Hf-Ga compound Hf₂Ga₅ (P4/mbm, No. 127); r2SCAN; interband contribution to ε2 at 0.5 eV 68; interband contribution to ε2 at 0.75 eV 43; interband contribution to ε2 at 1 eV 41; interband contribution to ε2 at 1.25 eV 36; interband contribution to ε2 at 1.5 eV 34; interband contribution to ε2 at 2 eV 24